Simulation summary

| formula | symmetry | theory | result |
|---|---|---|---|
| Pt4Zr | Imma, no. 74 | r2SCAN | average Bader volume per Zr atom 11.6 Å^3; average Bader volume per Pt atom 17.5 Å^3 |
| Au3PtPd6 | Pbam, no. 55 | r2SCAN | average Bader volume per Pd atom 15.0 Å^3; average Bader volume per Pt atom 16.6 Å^3; average Bader volume per Au atom 17.0 Å^3 |
| ordered YGa1.5Al1.5 | Pmmm, no. 47 | r2SCAN | average Bader volume per Y atom 15.3 Å^3; average Bader volume per Ga atom 21.7 Å^3; average Bader volume per Al atom 18.9 Å^3 |
| LiAgPd2F6 | R3 | r2SCAN | average Bader volume per Li atom 3.3 Å^3; average Bader volume per Ag atom 18.9 Å^3; average Bader volume per Pd atom 14.5 Å^3; average Bader volume per F atom 13.5 Å^3 |
| PuU2Na2Se6 | C2/m, no. 12 | r²SCAN+rVV10 | average Bader volume per Na atom 9.7 Å^3; average Bader volume per U atom 21.6 Å^3; average Bader volume per Pu atom 21.6 Å^3; average Bader volume per Se atom 37.8 Å^3 |
| PdTiSi | Pnma, no. 62 | r2SCAN | average Bader volume per Ti atom 10.4 Å^3; average Bader volume per Pd atom 18.1 Å^3; average Bader volume per Si atom 15.5 Å^3 |
| Al3CuSc3 | Imm2, no. 44 | r2SCAN | average Bader volume per Sc atom 12.9 Å^3; average Bader volume per Cu atom 23.6 Å^3; average Bader volume per Al atom 23.0 Å^3 |
| PtNi | Pmmm, no. 47 | r2SCAN | average Bader volume per Ni atom 10.3 Å^3; average Bader volume per Pt atom 16.1 Å^3 |
| C18H11O7PRe2 | P-1, no. 2 | r²SCAN+rVV10 | average Bader volume per Re atom 15.3 Å^3; average Bader volume per H atom 6.6 Å^3; average Bader volume per C atom 11.0 Å^3; average Bader volume per P atom 10.6 Å^3; average Bader volume per O atom 19.5 Å^3 |
| PaFeSi | Cmcm | r2SCAN | average Bader volume per Pa atom 20.3 Å^3; average Bader volume per Fe atom 13.8 Å^3; average Bader volume per Si atom 17.5 Å^3 |
| Ag3Au4In | I4/mmm | r2SCAN | average Bader volume per Ag atom 16.1 Å^3; average Bader volume per Au atom 19.7 Å^3; average Bader volume per In atom 15.9 Å^3 |
| AuCo3Sc4 | P4/mmm, no. 123 | r2SCAN | average Bader volume per Sc atom 10.9 Å^3; average Bader volume per Co atom 20.8 Å^3; average Bader volume per Au atom 27.7 Å^3 |
| Y8InSn5 | I-4 | r2SCAN | average Bader volume per Y atom 18.4 Å^3; average Bader volume per In atom 41.9 Å^3; average Bader volume per Sn atom 42.8 Å^3 |
| MnLi5N4 | Pmmn, no. 59 | r2SCAN | average Bader volume per Li atom 3.1 Å^3; average Bader volume per Mn atom 7.8 Å^3; average Bader volume per N atom 18.6 Å^3 |
| Cu9Mn3Sm2P7 | P-6, no. 174 | r2SCAN | average Bader volume per Sm atom 17.1 Å^3; average Bader volume per Mn atom 11.2 Å^3; average Bader volume per Cu atom 11.8 Å^3; average Bader volume per P atom 18.2 Å^3 |
| PuVCl5 | P21/m | r²SCAN+U+rVV10 | average Bader volume per Pu atom 19.3 Å^3; average Bader volume per V atom 11.6 Å^3; average Bader volume per Cl atom 28.7 Å^3 |